DFT results

compound  space group  method  unit cell volume [Å³]  number of atoms in the cell
RbNbOI4  P-1  rev-vdW-DF2  230.9  7